Computed values

r2SCAN predicts that LaPN2 [C2/c] has a shear modulus of 29.8 GPa, a Young modulus of 79.8 GPa, a negative ratio of transverse to axial strain of 0.34, a ρ_calc of 4.69 g/cc, an inverse volume compressibility of 78.5 GPa and a universal anisotropy factor AU of 2.3. r2SCAN predicts that Na5TaO5 [C2/c] has an energy above hull (E_hull) of 0.0 meV atom⁻¹, a cohesive energy Ec of 4.71 eV atom⁻¹, a ρ_calc of 4.09 g/cc and a formation energy per atom including spin-orbit coupling of -2.203 eV atom⁻¹. HSE06 predicts that Mo2Nd2O7 [I41/a, No. 88] (remark: 4f levels left out) has a calculated min. direct gap of 1.36 eV. r2SCAN + SOC predicts that electrons in trigonal Bi2Cs3Br9 has a S (300 K, doping 1e+18 cm⁻³) of -460 uV/K, a S (300 K, doping 1e+19 cm⁻³) of -267 uV/K, a S (300 K, doping 1e+20 cm⁻³) of -110 uV/K and a S (300 K, doping 1e+21 cm⁻³) of -22 uV/K. r2SCAN+rVV10 with HSE06 band edges predicts that tetragonal GeO2 (110) on top of CuInSe2 (101) has a valence-band offset (GeO2 minus CuInSe2) of -2.91 eV and a conduction-band offset (GeO2 minus CuInSe2) of 0.101 eV. r2SCAN predicts that In3Pd2Ti2Sc [Amm2, No. 38] has an average net Bader charge per Sc atom of 1.52 e, an average net Bader charge per Ti atom of 1.29 e, an average net Bader charge per Pd atom of -1.43 e and an average net Bader charge per In atom of -0.42 e. PBEsol gives BaC2 [C2/m, No. 12] an effective mass of electrons of 0.60 m₀. HSE06 predicts that RbC4O3SF9 [P21/c, No. 14] has a calculated E_gap of 7.58 eV. r2SCAN predicts that Ta4CSe5 [C2/m, No. 12] has a ρ × λ (worst axis) of 143 ×10⁻¹⁶ Ω m². a photovoltaic cell's simulation (drift-diffusion, with HSE06's gap and AMSET on r2SCAN's bands) predicts that NbCs3Cl8 [P63mc, No. 186] has a power conversion efficiency under lamp illumination of 10.2 %, a PV cell fill factor in lamplight of 70 %, an Isc per watt of incident lamp light of 187 mA/W and a PV cell open circuit voltage under lamp irradiation of 0.78 V. r2SCAN+U gives BaBi2CoO10P2 [P21/c, No. 14] a formation energy from the elements of -2.30 eV atom⁻¹. WC gives HgLi2SiSe4 [I-42m, No. 121] a bulk modulus of 38 GPa. r2SCAN+U predicts that PuFeBaO6 [P-31c, No. 163] has a μ_0M_s of 0.49 T. r2SCAN+rVV10 gives PdRb2Br3Cl [Amm2, No. 38] a Rb 4p PDOS per atom integrated over occupied states of 6.0, a barycentre of the filled part of the Rb 4p band referenced to the valence band edge Ev of -9.44 eV, a Pd 4d PDOS per atom integrated over occupied states of 8.9, a barycentre of the filled part of the Pd 4d band referenced to the valence band edge Ev of -1.44 eV, a Br 4p PDOS per atom integrated over occupied states of 5.5 and a barycentre of the filled part of the Br 4p band referenced to the valence band edge Ev of -1.78 eV. r2SCAN gives CuPtRuHf [Pmmm, No. 47] an average volume of hafnium atoms by Bader partitioning of 11.8 Å3, an average volume of ruthenium atoms by Bader partitioning of 16.8 Å3, an average volume of platinum atoms by Bader partitioning of 19.4 Å3 and an average volume of copper atoms by Bader partitioning of 11.8 Å3. r2SCAN+rVV10 with HSE06 band edges gives P-3m1 La2O3(0001) on Fd-3m Si(111) a valence-band offset (La2O3 minus Si) of -3.38 eV and a conduction-band offset (La2O3 minus Si) of 0.78 eV. In the lab, the interface of Si with La2O3 shows a valence band offset of 3 eV (in size, film, XPS) and a conduction band offset of 2.3 eV (in size, film, XPS). r2SCAN gives Ca10O26P6 [P-3, No. 147] an energy above hull (E_hull) of 0.0 meV atom⁻¹, a cohesive energy Ec of 5.83 eV atom⁻¹ and a ρ_calc of 3.22 g/cc. r2SCAN gives Sc8P3OS3 [R-3m, No. 166] a Sc 3d PDOS per atom integrated over occupied states of 1.8, a Sc 3d-band center vs. EF (occupied states) of -2.89 eV, a P 3p PDOS per atom integrated over occupied states of 4.0, a P 3p-band center vs. EF (occupied states) of -3.57 eV, an O 2p PDOS per atom integrated over occupied states of 5.0 and an O 2p-band center vs. EF (occupied states) of -6.14 eV. r2SCAN gives the 193Ir Mössbauer spectrum of Ir3CoFe [R3m, No. 160] an average isomer shift relative to Ir metal of 0.49 mm/s. r2SCAN + SOC gives In3AgP2Te2 [P-4m2, No. 115] (remark: The undoped crystal's own electrons and holes change the coefficient by 10 μV/K or more up to 10¹⁹ per cm³ at 600 K and up to 10²⁰ at 900 K, and the second set's often at heavier doping and lower temperature too. Those values, of which some even have their sign reversed, hang on the gap, and on giving electrons and holes the same relaxation time. r2SCAN usually makes a gap too narrow. HSE06 gives these bands a gap of 0.60 eV) a Seebeck coefficient S of the undoped material at 300 K of -308 uV/K, a Seebeck coefficient S of the undoped material at 600 K of -162 uV/K and a Seebeck coefficient S of the undoped material at 900 K of -111 uV/K. r2SCAN+rVV10 gives a film of Ir (111) on trigonal GeO2 (10-11) a minimum atom–atom distance between film and substrate of 1.98 Å. r2SCAN gives CuPd3Ca2Sb4 [P-4m2, No. 115] a partial DOS of Ca 3d states at EF per eV and Ca atom of 0.19, a partial DOS of Pd 4d states at EF per eV and Pd atom of 0.25, a partial DOS of Cu 3d states at EF per eV and Cu atom of 0.13, a partial DOS of Sb 5s states at EF per eV and Sb atom of 0.044 and a partial DOS of Sb 5p states at EF per eV and Sb atom of 0.42. r2SCAN predicts that Ba2Zn2As2O [P63/mmc] has an As 4p PDOS per atom integrated over occupied states of 4.7, a barycentre of the filled part of the As 4p band referenced to the valence band edge Ev of -1.69 eV, an O 2p PDOS per atom integrated over occupied states of 5.3 and a barycentre of the filled part of the O 2p band referenced to the valence band edge Ev of -2.78 eV. r2SCAN gives Al10CuNiMo4 [Pmmm, No. 47] a near-Fermi-level density of states (DOS, window half-width ≈ 0.4 eV) of 0.424 states/eV per atom.